Simulation summary

crystal  space group  system  method  remark  result
La4SbAs2Se  P2/m  -  r2SCAN+rVV10  -  mean atoms-in-molecules (AIM) charge on La 1.63 e; mean atoms-in-molecules (AIM) charge on Sb -1.61 e; mean atoms-in-molecules (AIM) charge on As -1.75 e; mean atoms-in-molecules (AIM) charge on Se -1.41 e
Ti4Pd5Ag  P4/mmm  -  r2SCAN  -  electronic density of states at the Fermi level N(EF) 0.83 per eV per atom
V2Si  Pnma  -  r2SCAN  metallic, and in good metals electrons carry most of the heat  Pugh's ratio B/G 1.23; P-wave velocity VP 7.41 km s⁻¹; transverse sound velocity 4.63 km s⁻¹; Debye-averaged speed of sound 5.10 km s⁻¹; T_Debye 641 K; κph,min 1.7 W/mK
barium dodecahydro-closo-dodecaborate (BaB12H12)  P31c  -  r2SCAN  -  electron band mass 1.00 m0
La2RuRh4B4  Fmmm  -  r2SCAN  metallic, and in good metals electrons carry most of the heat  Pugh's ratio B/G 1.97; P-wave velocity VP 6.01 km s⁻¹; transverse sound velocity 3.31 km s⁻¹; Debye-averaged speed of sound 3.69 km s⁻¹; T_Debye 453 K; κph,min 1.2 W/mK
Ag3AsO3  R3c  ε_biax = -0.75% in the (0001) plane  TASK  -  calculated minimum direct band gap 2.702 eV
Pd2InAl  Fm-3m  -  SevenNet-0 (machine-learned potential)  -  lowest q = 0 optical phonon frequency ν_opt (minus sign if imaginary) 61.36 cm⁻¹
La8Ge5Te  I-4  -  r2SCAN  -  mean atoms-in-molecules (AIM) charge on La 1.35 e; mean atoms-in-molecules (AIM) charge on Ge -1.88 e; mean atoms-in-molecules (AIM) charge on Te -1.42 e
RhPdZnAl  P4mm  -  HSE06  -  lowest q = 0 optical phonon frequency ν_opt (minus sign if imaginary) 122.7 cm⁻¹
C17H10N4O5  C2/c  -  r2SCAN+rVV10  -  electron band mass 4.80 m0
Ti7C2N5  C2/m  under an applied pressure of 4 GPa  PBEsol  -  DOS near EF (about ±0.4 eV) 0.359 states/eV per atom
Ruddlesden-Popper Sr2ZrO4  -  holes  HSE06 + SOC  -  thermoelectric power (TEP) at 900 K with doping of 1e+18 per cubic centimetre 785 μV K⁻¹; thermoelectric power (TEP) at 900 K with doping of 1e+19 per cubic centimetre 587 μV K⁻¹; thermoelectric power (TEP) at 900 K with doping of 1e+20 per cubic centimetre 390 μV K⁻¹; thermoelectric power (TEP) at 900 K with doping of 1e+21 per cubic centimetre 203 μV K⁻¹
ScAlTiO5  Pnma  -  HSE06  -  calculated min. direct gap 4.75 eV
Na2PaNpO6  P21/c  -  r2SCAN  -  minimum neptunium–oxygen bond distance d_min 2.09 angstrom; minimum protactinium–oxygen bond distance d_min 2.11 angstrom; minimum sodium–oxygen bond distance d_min 2.38 angstrom
Al2TeO6  P321  -  r2SCAN  -  average Bader volume of Al 3.3 Å3; average Bader volume of Te 8.1 Å3; average Bader volume of O 12.0 Å3
Y2IrGa2  C2/m  -  r2SCAN  -  K0 94 GPa
CeNdO2Br2  P4mm  -  r2SCAN+rVV10  4f levels left out  hull distance 0.0 meV/atom; calculated density 6.43 g/cm3; net magnetisation (Nd-4f moments not included) 1 μB per formula unit
L21 Pd2TiSn(111) surface  -  Ti-terminated, with Pd beneath  r2SCAN  -  vacuum work function 3.61 eV
CdZnO2  Pna21  In-on-Cd substitution, in the growth regime where the defect forms most readily  r2SCAN with HSE06 band edges  Its formation energy is below zero at every Fermi level, so either the crystal takes up this defect in bulk, or a competing phase that would limit it isn't listed  defect formation energy of the +1 charge state for EF at the valence band edge -1.96 eV; defect formation energy of the 0 charge state for EF at the valence band edge -0.38 eV
Cu2MnGaSe4  I-42m  -  r2SCAN  -  shear modulus of elasticity 19.1 GPa; modulus of elasticity 52.2 GPa; Poisson's ratio σ 0.37; calculated density 5.34 g/cm3; bulk modulus B 65.1 GPa; universal anisotropy factor AU 0.93
LiTiPtIn  F-43m  -  MACE-MPA-0 (machine-learned potential)  -  K0 134 GPa
CaPtAl(112) surface  Pnma  -  r2SCAN  -  vacuum work function 3.41 eV
Cs2NaCrO4  P21  -  HSE06  -  calculated min. direct gap 2.51 eV
Ba3Pt2Zn9  Immm  -  r2SCAN  -  bandwidth of hyperbolic dispersion 0.00 eV; interband ε2 averaged over 800–2500 nm 31